Np3Se4 (I-43d, No. 220) | DFT (PBEsol) | unit cell volume (28 atoms): 624.0 Å³
CoAuSn8 (C222) | SevenNet-0 (machine-learned potential) | unit cell volume: 492.1 Å³ | number of atoms in the cell: 20
zinc-blende BN | r2SCAN+D4 | unit cell volume (8 atoms): 46.91 Å³
Ba4In2S5Te2 (P4/mbm, No. 127) | HSEsol | unit cell volume (Z = 2): 755.0 Å³
Al5Ru3 (Amm2, No. 38) | MACE-MPA-0 (machine-learned potential) | unit cell volume: 230.5 Å³ | number of formula units Z: 2
Ga3GeY4 (Pmm2, No. 25) | DFT (r2SCAN) | unit cell volume: 188.3 Å³ | number of formula units Z: 1 | volume per atom: 23.54 Å³
GeSe6Sn2 (P-3m1, No. 164) | r2SCAN+rVV10 | unit cell volume: 227.1 Å³ | number of atoms in the cell: 9
FeKTe2 (C2/c, No. 15) | DFT (PBEsol) | unit cell volume (Z = 4): 490.3 Å³ | volume per atom: 30.64 Å³